Crystal  Space group  Functional  Result
CsLaGeTe4  P21  r2SCAN  depth of the polar well 13.7 meV per atom; barrier to reversing the polarisation 13.7 meV per atom
LuCuZnS3  R3m  r2SCAN  depth of the polar well 22.6 meV per atom; barrier to reversing the polarisation 23.8 meV per atom
LiBiSe2  Fdd2  r²SCAN+D4  depth of the polar well 0.5 meV per atom; barrier to reversing the polarisation 0.5 meV per atom
TlNbSeBr4  C2  r2SCAN  depth of the polar well 60.5 meV per atom; barrier to reversing the polarisation 60.5 meV per atom
Na5Al3F14  P4/mnc  r²SCAN, an upper bound  depth of the polar well 0.0 meV per atom; barrier to reversing the polarisation 0.0 meV per atom
SrNb2Se4  Pmn21  r²SCAN+rVV10, an upper bound  depth of the polar well -4.3 meV per atom; barrier to reversing the polarisation 32.3 meV per atom
CsHSO4  P21/m  r²SCAN+rVV10  depth of the polar well 0.0 meV per atom; barrier to reversing the polarisation 0.0 meV per atom
Na2Sn(OH)6  R-3  r²SCAN+rVV10  depth of the polar well 0.0 meV per atom; barrier to reversing the polarisation 0.0 meV per atom
C2H2O4  P21/c  r²SCAN+D4  depth of the polar well 0.0 meV per atom; barrier to reversing the polarisation 0.0 meV per atom
TlNbO3  P4mm  vdW-DF-cx  depth of the polar well 14.9 meV per atom